Computed values

We ran r2SCAN+U on Ni₂Sr₃O₅ in Immm and found that its rms displacement at 298 K (O, a) is 0.100 Å, its rms displacement at 298 K (O, b) is 0.070 Å and its rms displacement at 298 K (O, c) is 0.073 Å.
We ran DFT-r2SCAN on K2Pd(CO3)2 in C2/m and found that its energy above hull is 3 meV/atom, its cohesive energy is 5.01 eV/atom and its density is 3.26 g/cm³.
When Hf6C3O2N in C2/m is calculated with DFT-r2SCAN, the interband ε2 (0.5 eV) is 80, the interband ε2 (0.75 eV) is 63, the interband ε2 (1 eV) is 31, the interband ε2 (1.25 eV) is 16, the interband ε2 (1.5 eV) is 12 and the interband ε2 (2 eV) is 9.7.
We ran r2SCAN+D3(BJ) on CuSbF6 in R-3 and found that its formation energy is -2.21 eV per atom.
When PuPtHg in Cmcm is calculated with DFT-r2SCAN, the theoretical band gap is 0.00 eV.
When Cd5HgS2Te4 in P3m1 is calculated with Stillinger-Weber (force field), the shear modulus (Hill average) is 22.62 GPa, the Young's modulus (Hill average) is 58.54 GPa, the elastic constant C11 is 77.86 GPa, the elastic constant C12 is 32.58 GPa, the elastic constant C13 is 29.98 GPa and the elastic constant C33 is 85.50 GPa.
We ran r2SCAN+rVV10 on AgYTeS in R3̄m and found that its band centre from the valence band top (filled shells, Te 5p) is -2.43 eV, its electrons per atom (filled shells, S 3p) is 4.7 and its band centre from the valence band top (filled shells, S 3p) is -2.99 eV.
We ran r2SCAN+rVV10 on amorphous Sn29In28Zn25Ga18 oxide (remark: a learned potential made the glass) and found that its Cahill-Pohl minimum thermal conductivity at 300 K is 0.95 W/(m K), its Cahill-Pohl minimum thermal conductivity at high temperature is 1.1 W/(m K), its longitudinal speed of sound is 5.15 km/s and its transverse speed of sound is 2.63 km/s.
When IrRh₂Te₆ in C2/m is calculated with r2SCAN, for the best-conducting or the mean polarisation (remark: above a zero of ε1 at 0.29 eV that is too damped to count), the energy of the lowest plasmon for the best-conducting or the mean polarisation is 18.98 eV.
When TiN(001) on N-terminated tungsten carbide-structured TaN(101̄2) is calculated with r2SCAN+rVV10, the work of separation is 1.51 J/m², the work of adhesion (at most twice the metal's surface energy) is 1.51 J/m², the contact angle is 99 degrees and the spacing is 1.94 Å.
When YAgF4 in I41md is calculated with r2SCAN shifted to the HSE06 gap, the onset of direct absorption at 1 per μm is 5.02 eV, the theoretical onset above band gap is 0.76 eV, the onset of direct absorption at 10 per μm is 7.46 eV, the direct absorption at 589 nm is 0.00 per μm and the efficiency of an ideal solar cell 0.5 μm thick by direct absorption is 0.0 %.
When Ga2S2Te in Cc (-3% uniaxial strain along [100]) is calculated with DFT-PBEsol, the energy relative to the unstrained cell is 4.160 meV/atom and the uniaxial stress, positive in tension is -1.819 GPa.
When Al₂GaInO₆ in C2/c is calculated with DFT-r2SCAN, the bulk over shear modulus is 1.90, the longitudinal sound speed is 6.67 km/s, the transverse sound speed is 3.71 km/s, the mean sound speed is 4.13 km/s, the Debye temperature is 544 K and the minimum lattice thermal conductivity is 1.5 W/(m K).
When Fr2TlCrF6 in Fm-3m is calculated with r2SCAN+U, the magnetisation is 0.18 T.
We ran DFT-HSE06 on Zr₂MnNaF₁₁ in C2/m and found that its electronic permittivity is 2.11, its refractive index is 1.45, its birefringence is 0.014, its reflectance below the gap is 0.034 and its electronic polarisability is 14.3 Å³ per formula unit.
We ran r2SCAN+U shifted to the HSE06 gap on CaV2O5 in Cmcm and found that its refractive index at 589 nm (along a) is 1.84, its refractive index at 589 nm (along b) is 2.03 and its refractive index at 589 nm (along c) is 1.87.
We ran r2SCAN + spin-orbit coupling on ordered BaTe₀.₅Se₀.₅ in Pmmn and found that its undoped conductivity over relaxation time (a, 900 K) is 0.00011 ×10¹⁸ per Ω m s, its undoped conductivity over relaxation time (b, 900 K) is 0.00014 ×10¹⁸ per Ω m s and its undoped conductivity over relaxation time (c, 900 K) is 9.6e-05 ×10¹⁸ per Ω m s.
When Cu₄Sr₃KCl₁₂ in R32 is calculated with r2SCAN+U+rVV10, the magnetic moment is 0.05 μB per atom.
We ran DFT-r2SCAN on CaScCF in P4/mmm and found that its volume is 13.9 Å³ per atom.
We ran HSE06 + spin-orbit coupling on free holes in ordered Ge₀.₂₅Si₀.₇₅ in P4̄m2 and found that its Seebeck coefficient at 600 K (doping 1e+18 per cm³) is 576 μV/K, its Seebeck coefficient at 600 K (doping 1e+19 per cm³) is 380 μV/K, its Seebeck coefficient at 600 K (doping 1e+20 per cm³) is 200 μV/K and its Seebeck coefficient at 600 K (doping 1e+21 per cm³) is 64 μV/K.
We ran DFT-r2SCAN on amorphous Hf94Mg6 oxide (remark: a learned potential made the glass) and found that its static dielectric constant is 18.390.
We ran r2SCAN+rVV10 on Pnma Ca2Sn(100) on Cmc21 Ge2ON2(010) and found that its work of separation is 2.85 J/m², its shortest distance across is 2.26 Å and its interface dipole is -1.30 eV.
We ran r2SCAN+rVV10 on C11H10ClNO3 in P21 and found that its volume is 9.7 Å³ per atom.
We ran r2SCAN+rVV10 with HSE06 band edges on Mg substituting for Dy in DyKS₂ in R3̄m and found that its unpaired electrons outside 4f shells (charge +1) is 0.00, its unpaired electrons outside 4f shells (charge 0) is 1 and its unpaired electrons outside 4f shells (charge -1) is 0.00.